Computed values

SCAN+rVV10 run on Cs2AcLaTeS3 in Pm finished: unit cell volume = 288.2 Å³, number of formula units Z = 1
Tersoff (force field) run on alpha-cristobalite SiO2 in P41212 finished: conventional cell volume (12 atoms) = 183.7 Å³
PBE+U run on Gd₂Al₃Ge₄ in #64 finished: volume of the unit cell = 716.4 Å³, number of atoms in the cell = 36
MACE-MPA-0+D3(BJ) (machine-learned potential) run on α-CF₄ finished: volume of the conventional unit cell = 304.7 Å³, number of atoms in the cell = 20
DFT-r2SCAN run on PNO in #145 finished: unit-cell volume (Z = 3) = 100.6 Å³
DFT (LDA) run on Sr₂Ir₂GaSi in #99 finished: cell volume = 129.2 Å³, number of atoms in the cell = 6
DFT-r2SCAN run on Au2CuSn in Fm-3m finished: volume of the unit cell (Z = 4) = 283.8 Å³
DFT-PBEsol run on Sc₃CuGaAl₂Ge₂ in #38 finished: volume of the conventional unit cell = 302.9 Å³, number of atoms in the cell = 18, volume per atom = 16.83 Å³
PET-OMAD-S (machine-learned potential) run on ordered MgSn₀.₅Si₀.₅N₂ in #7 finished: cell volume = 196.0 Å³, number of atoms in the cell = 16
PBE+D3(BJ) run on PbFCl-type BiOBr finished: cell volume (Z = 2) = 125.9 Å³
r2SCAN+rVV10 run on Cs₂CeS₂Cl₂ in #139 finished: unit cell volume = 489.3 Å³, number of atoms in the cell = 14
DFT-r2SCAN run on Ba₈PtAg₂ in #12 finished: unit cell volume = 1114 Å³, number of formula units Z = 2
DFT-r2SCAN run on ScTi₃Ga₄ in #51 finished: volume of the conventional unit cell = 260.8 Å³, number of atoms in the cell = 16
HISS run on Sc2HfPt3 in Immm finished: unit cell volume = 222.1 Å³, number of atoms in the cell = 12, volume per atom = 18.51 Å³
DFT-r2SCAN run on HfRe₂ in #194 finished: unit cell volume (12 atoms) = 205.2 Å³
DFT-HSE06 run on K₂TaAlO₆ in #225 finished: conventional cell volume (Z = 4) = 476.0 Å³, volume per atom = 11.90 Å³
DFT-r2SCAN run on Fe₃GaSn₂ in #191 finished: volume of the unit cell = 102.9 Å³, number of formula units Z = 1
PET-OMat-S (machine-learned potential) run on BaSc₂SnO₆ in #123 finished: cell volume V (Z = 1) = 142.3 Å³
r2SCAN+rVV10 run on CsUS3 in P63/mmc finished: cell volume = 318.7 Å³, number of atoms in the cell = 10
DFT-PBEsol run on Na₂KCrF₆ in #225 finished: volume of the conventional unit cell (Z = 4) = 639.5 Å³
DFT-HSE06 run on Li₃N in #221 finished: unit-cell volume = 57.04 Å³, number of formula units Z = 1, volume per atom = 14.26 Å³
DFT-r2SCAN run on Hg₅Al in #194 finished: cell volume V (Z = 2) = 294.6 Å³
PET-OMat-S (machine-learned potential) run on YRu₂RhSi₂ in #65 finished: conventional cell volume (12 atoms) = 194.3 Å³, volume per atom = 16.19 Å³
DFT-r2SCAN run on Ir₂NiO₆ in #136 finished: cell volume V = 184.3 Å³, number of atoms in the cell = 18